Simulation summary

BiGa2Sr2 (#65), at the lattice parameters of Sr2Sn2Bi | HSE | density of states within about 0.2 eV of the Fermi level: 0.513 states/eV per atom
AuHf (#129) | WC | density of states within about 0.2 eV of the Fermi level: 0.506 states/eV per atom | mean Fermi velocity: 4.968 10⁵ m/s
Nb5S2 (#139), (110) surface, film thickness 4.7 Å | GGA-PBEsol | density of states within about 0.2 eV of the Fermi level: 1.112 states/eV per atom
In3BN4 (P-6m2) | DFT-LDA | density of states within about 0.2 eV of the Fermi level: 0.206 states/eV per atom
BaMgCu (P4/nmm) | WC (remark: doubtful: it relaxed to a cell whose proportions differ from the given one's by over 8%) | density of states within about 0.2 eV of the Fermi level: 0.774 states/eV per atom
ordered Sr0.375Ca0.625 (#166), (11-20) surface, film thickness 4.0 Å | GGA-PBEsol (remark: doubtful) | density of states within about 0.2 eV of the Fermi level: 1.734 states/eV per atom
Sn3PdBa (#107) | vdW-DF-cx | density of states within about 0.2 eV of the Fermi level: 0.352 states/eV per atom
Sn2AuCu2 (#156) | SOGGA | density of states within about 0.2 eV of the Fermi level: 0.383 states/eV per atom
ZnCuIrZr (#119), at the lattice parameters of ZrIrPtZn | vdW-DF-cx | density of states within about 0.2 eV of the Fermi level: 0.597 states/eV per atom | mean Fermi velocity: 3.110 10⁵ m/s
Nb6C (#162) | HSE | density of states within about 0.2 eV of the Fermi level: 0.681 states/eV per atom
IrYP (#189) | optB88-vdW | density of states within about 0.2 eV of the Fermi level: 0.470 states/eV per atom
Al5Ta3 (#65) | DFT-LDA | density of states within about 0.2 eV of the Fermi level: 0.505 states/eV per atom
GaAuSSe (#156), at the lattice parameters of InGaSSe | DFT-LDA | density of states within about 0.2 eV of the Fermi level: 0.713 states/eV per atom | mean Fermi velocity: 3.985 10⁵ m/s
Ti2Ge (#139), (001) surface, film thickness 14.3 Å | r²SCAN | density of states within about 0.2 eV of the Fermi level: 1.083 states/eV per atom
CuFr2Cl5 (#123) | HSE | density of states within about 0.2 eV of the Fermi level: 0.313 states/eV per atom | spin polarisation near the Fermi level: 66.49 % | shear modulus (Hill average): 6.13 GPa | Young's modulus (Hill average): 15.41 GPa | elastic constant C11: 16.72 GPa | elastic constant C12: 4.81 GPa
GaRuPdHf (#216) | optB88-vdW | density of states within about 0.2 eV of the Fermi level: 0.654 states/eV per atom | mean Fermi velocity: 4.108 10⁵ m/s